Compound & Symmetry & Functional & Result & experimental value \\
\hline
vanadium molybdenum carbide (VMo2C2) & R-3m & r²SCAN & ρ_calc 8.04 g/cm³; energy above the lowest-energy combination of other phases 78 meV per atom; cohesive energy per atom 6.48 eV per atom; Fermi-level density of states 0.50 per eV per atom & - \\
WTeS & R3m & r2SCAN+D4 & ρ_calc 8.85 g/cm³; energy above the lowest-energy combination of other phases 84 meV per atom & - \\
tin niobium sulfide (SnNbS2) & P6_3/mmc & optB86b-vdW & ρ_calc 5.48 g/cm³; energy above the lowest-energy combination of other phases -31 meV per atom; Fermi-level density of states 0.29 per eV per atom & density 5.51 g/cm³ (X-ray density, X-ray powder diffraction) \\
ScAlN2 & P3m1 & GGA-PBEsol & ρ_calc 3.396 g/cm³; nearest-neighbor distance averaged over all atoms 1.939 Å; length of lattice vector a 3.326 Å; unit-cell parameter c 5.102 Å; ⟨dNN⟩ (Al site, 4-fold coordination) 1.954 Å & - \\